{"formula": "monoclinic NaLaP4O12", "sg": "P2_1/c, no. 14", "xc": "DFT-r2SCAN", "number of electrons in occupied 2p states per O atom": 5.0, "centre of gravity of the occupied O 2p states with respect to the top of the valence band [eV]": -2.52}
{"formula": "tetragonal intermetallic SrIrPtGa2", "sg": "P4/nmm, no. 129", "xc": "DFT-r2SCAN", "number of electrons in occupied 4p states per Ga atom": 2.2, "centre of gravity of the occupied Ga 4p states with respect to the Fermi energy [eV]": -3.30}
{"formula": "tetragonal intermetallic V3NiRu4", "sg": "I4/mmm, no. 139", "xc": "DFT-r2SCAN", "number of electrons in occupied 3d states per V atom": 3.8, "centre of gravity of the occupied V 3d states with respect to the Fermi energy [eV]": -2.70, "number of electrons in occupied 3d states per Ni atom": 8.8, "centre of gravity of the occupied Ni 3d states with respect to the Fermi energy [eV]": -1.66, "number of electrons in occupied 4d states per Ru atom": 7.3, "centre of gravity of the occupied Ru 4d states with respect to the Fermi energy [eV]": -3.22}
{"formula": "ScRuGa3", "sg": "Pm-3m", "xc": "DFT-r2SCAN", "number of electrons in occupied 4p states per Ga atom": 2.1, "centre of gravity of the occupied Ga 4p states with respect to the Fermi energy [eV]": -3.60}
{"formula": "CaCuO2", "sg": "Cmmm", "xc": "DFT-r2SCAN", "number of electrons in occupied 3d states per Cu atom": 9.3, "centre of gravity of the occupied Cu 3d states with respect to the top of the valence band [eV]": -2.94, "number of electrons in occupied 2p states per O atom": 5.3, "centre of gravity of the occupied O 2p states with respect to the top of the valence band [eV]": -3.38}
{"formula": "cubic intermetallic Hf6Rh7Ga16", "sg": "Fm-3m, no. 225", "xc": "DFT-r2SCAN", "number of electrons in occupied 5d states per Hf atom": 3.1, "centre of gravity of the occupied Hf 5d states with respect to the Fermi energy [eV]": -2.17, "number of electrons in occupied 4d states per Rh atom": 8.4, "centre of gravity of the occupied Rh 4d states with respect to the Fermi energy [eV]": -2.84, "number of electrons in occupied 4s states per Ga atom": 1.0, "centre of gravity of the occupied Ga 4s states with respect to the Fermi energy [eV]": -7.29}
{"formula": "orthorhombic barium gold aluminum silicide (Ba2Au6AlSi)", "sg": "Immm, no. 71", "xc": "DFT-r2SCAN", "number of electrons in occupied 5p states per Ba atom": 6.0, "centre of gravity of the occupied Ba 5p states with respect to the Fermi energy [eV]": -14.16, "number of electrons in occupied 5d states per Au atom": 9.7, "centre of gravity of the occupied Au 5d states with respect to the Fermi energy [eV]": -4.77, "number of electrons in occupied 3p states per Al atom": 2.9, "centre of gravity of the occupied Al 3p states with respect to the Fermi energy [eV]": -3.26}
{"formula": "In3CrO6", "sg": "R-3", "xc": "r2SCAN+U", "number of electrons in occupied 2p states per O atom": 4.9, "centre of gravity of the occupied O 2p states with respect to the top of the valence band [eV]": -2.75}
{"formula": "triclinic C9H16B10N2", "sg": "P-1, no. 2", "xc": "r2SCAN+rVV10", "number of electrons in occupied 2p states per C atom": 2.8, "centre of gravity of the occupied C 2p states with respect to the top of the valence band [eV]": -4.91, "number of electrons in occupied 1s states per H atom": 0.8, "centre of gravity of the occupied H 1s states with respect to the top of the valence band [eV]": -4.69, "number of electrons in occupied 2p states per B atom": 2.1, "centre of gravity of the occupied B 2p states with respect to the top of the valence band [eV]": -4.36}
{"formula": "tetragonal manganese germanide (Mn5Ge3)", "sg": "I4/mcm, no. 140", "xc": "DFT-r2SCAN", "number of electrons in occupied 3d states per Mn atom": 5.7, "centre of gravity of the occupied Mn 3d states with respect to the Fermi energy [eV]": -2.71, "number of electrons in occupied 4s states per Ge atom": 1.5, "centre of gravity of the occupied Ge 4s states with respect to the Fermi energy [eV]": -9.28, "number of electrons in occupied 4p states per Ge atom": 3.4, "centre of gravity of the occupied Ge 4p states with respect to the Fermi energy [eV]": -3.72}
{"formula": "orthorhombic NpBPO", "sg": "Pmc2_1, no. 26", "xc": "DFT-r2SCAN", "number of electrons in occupied 3p states per P atom": 3.5, "centre of gravity of the occupied P 3p states with respect to the Fermi energy [eV]": -3.80, "number of electrons in occupied 2p states per O atom": 4.7, "centre of gravity of the occupied O 2p states with respect to the Fermi energy [eV]": -6.31}
{"formula": "orthorhombic indium sulfide (InS)", "sg": "Immm, no. 71", "xc": "r2SCAN+rVV10", "number of electrons in occupied 5s states per In atom": 1.1, "centre of gravity of the occupied In 5s states with respect to the top of the valence band [eV]": -4.92, "number of electrons in occupied 5p states per In atom": 1.6, "number of electrons in occupied 3p states per S atom": 4.6, "centre of gravity of the occupied S 3p states with respect to the top of the valence band [eV]": -2.35}
{"formula": "tetragonal FrNa2PS4", "sg": "I-42m, no. 121", "xc": "r2SCAN+rVV10", "number of electrons in occupied 3p states per P atom": 2.8, "number of electrons in occupied 3p states per S atom": 4.9, "centre of gravity of the occupied S 3p states with respect to the top of the valence band [eV]": -1.68}
{"formula": "TiWCrMn", "sg": "F-43m", "xc": "DFT-r2SCAN", "number of electrons in occupied 3d states per Ti atom": 2.9, "centre of gravity of the occupied Ti 3d states with respect to the Fermi energy [eV]": -1.89, "number of electrons in occupied 5d states per W atom": 5.0, "centre of gravity of the occupied W 5d states with respect to the Fermi energy [eV]": -2.68, "number of electrons in occupied 3d states per Cr atom": 5.3, "centre of gravity of the occupied Cr 3d states with respect to the Fermi energy [eV]": -1.68}
{"formula": "cubic potassium calcium manganese fluoride (K4CaMn3F12)", "sg": "Im-3m, no. 229", "xc": "r2SCAN+U", "number of electrons in occupied 3p states per K atom": 6.0, "centre of gravity of the occupied K 3p states with respect to the top of the valence band [eV]": -13.01, "number of electrons in occupied 3d states per Mn atom": 5.1, "centre of gravity of the occupied Mn 3d states with respect to the top of the valence band [eV]": -1.75, "number of electrons in occupied 2p states per F atom": 5.8, "centre of gravity of the occupied F 2p states with respect to the top of the valence band [eV]": -4.31}
{"formula": "tetragonal yttrium platinum gallium silicide (Y2Pt3GaSi4)", "sg": "P-4m2, no. 115", "xc": "DFT-r2SCAN", "number of electrons in occupied 4p states per Ga atom": 2.3, "centre of gravity of the occupied Ga 4p states with respect to the Fermi energy [eV]": -4.97, "number of electrons in occupied 3p states per Si atom": 2.9, "centre of gravity of the occupied Si 3p states with respect to the Fermi energy [eV]": -4.41}
{"formula": "Cu2CdSiSe4", "sg": "I-42m", "xc": "DFT-r2SCAN", "number of electrons in occupied 3d states per Cu atom": 9.8, "centre of gravity of the occupied Cu 3d states with respect to the top of the valence band [eV]": -1.72, "number of electrons in occupied 4d states per Cd atom": 10, "centre of gravity of the occupied Cd 4d states with respect to the top of the valence band [eV]": -9.01, "number of electrons in occupied 3p states per Si atom": 2.3, "number of electrons in occupied 4p states per Se atom": 4.8}
{"formula": "cubic ZnTa4Te4Se4", "sg": "F-43m, no. 216", "xc": "r2SCAN+rVV10", "number of electrons in occupied 5p states per Te atom": 4.5, "centre of gravity of the occupied Te 5p states with respect to the top of the valence band [eV]": -2.60, "number of electrons in occupied 4p states per Se atom": 4.3, "centre of gravity of the occupied Se 4p states with respect to the top of the valence band [eV]": -3.55}
{"formula": "Rh4Si3As", "sg": "Pm", "xc": "DFT-r2SCAN", "number of electrons in occupied 4d states per Rh atom": 8.3, "centre of gravity of the occupied Rh 4d states with respect to the Fermi energy [eV]": -3.14, "number of electrons in occupied 3p states per Si atom": 2.6, "centre of gravity of the occupied Si 3p states with respect to the Fermi energy [eV]": -4.08, "number of electrons in occupied 4s states per As atom": 1.6, "centre of gravity of the occupied As 4s states with respect to the Fermi energy [eV]": -12.15}
{"formula": "La2CoIr4P3", "sg": "P-4m2", "xc": "DFT-r2SCAN", "number of electrons in occupied 5d states per Ir atom": 7.9, "centre of gravity of the occupied Ir 5d states with respect to the Fermi energy [eV]": -3.68, "number of electrons in occupied 3p states per P atom": 3.5, "centre of gravity of the occupied P 3p states with respect to the Fermi energy [eV]": -5.38}
{"formula": "HfRhAu2", "sg": "Cmcm", "xc": "DFT-r2SCAN", "number of electrons in occupied 5d states per Hf atom": 3.0, "centre of gravity of the occupied Hf 5d states with respect to the Fermi energy [eV]": -3.55, "number of electrons in occupied 4d states per Rh atom": 8.4, "centre of gravity of the occupied Rh 4d states with respect to the Fermi energy [eV]": -2.57, "number of electrons in occupied 5d states per Au atom": 9.6, "centre of gravity of the occupied Au 5d states with respect to the Fermi energy [eV]": -5.49}
{"formula": "triclinic C18H12FNO3", "sg": "P-1, no. 2", "xc": "r2SCAN+rVV10", "number of electrons in occupied 2p states per C atom": 2.6, "centre of gravity of the occupied C 2p states with respect to the top of the valence band [eV]": -5.47, "number of electrons in occupied 1s states per H atom": 0.7, "centre of gravity of the occupied H 1s states with respect to the top of the valence band [eV]": -6.14, "number of electrons in occupied 2p states per O atom": 4.4, "centre of gravity of the occupied O 2p states with respect to the top of the valence band [eV]": -4.29}
{"formula": "monoclinic Sb2OTe2", "sg": "C2/m, no. 12", "xc": "r2SCAN+rVV10", "number of electrons in occupied 5s states per Te atom": 1.9, "centre of gravity of the occupied Te 5s states with respect to the top of the valence band [eV]": -10.89, "number of electrons in occupied 5p states per Te atom": 4.3, "centre of gravity of the occupied Te 5p states with respect to the top of the valence band [eV]": -2.30}
{"formula": "Pt6In2H", "sg": "Fm-3m", "xc": "DFT-r2SCAN", "number of electrons in occupied 5d states per Pt atom": 9.0, "centre of gravity of the occupied Pt 5d states with respect to the Fermi energy [eV]": -3.14, "number of electrons in occupied 5s states per In atom": 1.2, "centre of gravity of the occupied In 5s states with respect to the Fermi energy [eV]": -6.30, "number of electrons in occupied 5p states per In atom": 2.0, "centre of gravity of the occupied In 5p states with respect to the Fermi energy [eV]": -4.65}
{"formula": "GaTi8N4", "sg": "I4/m", "xc": "DFT-r2SCAN", "number of electrons in occupied 2p states per N atom": 4.1, "centre of gravity of the occupied N 2p states with respect to the Fermi energy [eV]": -5.51}
{"formula": "Y3AsO6", "sg": "Cmc21", "xc": "DFT-r2SCAN", "number of electrons in occupied 2p states per O atom": 4.9, "centre of gravity of the occupied O 2p states with respect to the top of the valence band [eV]": -2.96}
{"formula": "orthorhombic lanthanum aluminum selenide (La5Al2Se2)", "sg": "Cmce, no. 64", "xc": "r2SCAN+rVV10", "number of electrons in occupied 4p states per Se atom": 4.4, "centre of gravity of the occupied Se 4p states with respect to the Fermi energy [eV]": -4.24}
{"formula": "CaCu2O4", "sg": "Pbcm", "xc": "DFT-r2SCAN", "number of electrons in occupied 3d states per Cu atom": 9.0, "centre of gravity of the occupied Cu 3d states with respect to the top of the valence band [eV]": -2.77, "number of electrons in occupied 2p states per O atom": 5.1, "centre of gravity of the occupied O 2p states with respect to the top of the valence band [eV]": -2.54}
{"formula": "tetragonal intermetallic TiNi2Ga5", "sg": "I4/mmm, no. 139", "xc": "DFT-r2SCAN", "number of electrons in occupied 4p states per Ga atom": 2.2, "centre of gravity of the occupied Ga 4p states with respect to the Fermi energy [eV]": -4.51}
{"formula": "monoclinic SnSb2F8", "sg": "C2/m, no. 12", "xc": "r2SCAN+rVV10", "number of electrons in occupied 5p states per Sb atom": 1.1, "centre of gravity of the occupied Sb 5p states with respect to the top of the valence band [eV]": -4.12, "number of electrons in occupied 2p states per F atom": 5.6, "centre of gravity of the occupied F 2p states with respect to the top of the valence band [eV]": -3.69}
{"formula": "Pd9ZnAl2", "sg": "P4/mmm", "xc": "DFT-r2SCAN", "number of electrons in occupied 4d states per Pd atom": 9.3, "centre of gravity of the occupied Pd 4d states with respect to the Fermi energy [eV]": -2.77, "number of electrons in occupied 3d states per Zn atom": 10, "centre of gravity of the occupied Zn 3d states with respect to the Fermi energy [eV]": -6.94, "number of electrons in occupied 3p states per Al atom": 1.9, "centre of gravity of the occupied Al 3p states with respect to the Fermi energy [eV]": -3.90}
{"formula": "rhombohedral BaFe2Nb2(PO4)6", "sg": "R3, no. 146", "xc": "r2SCAN+U", "number of electrons in occupied 3p states per P atom": 1.0, "centre of gravity of the occupied P 3p states with respect to the top of the valence band [eV]": -5.18, "number of electrons in occupied 2p states per O atom": 5.0, "centre of gravity of the occupied O 2p states with respect to the top of the valence band [eV]": -2.99}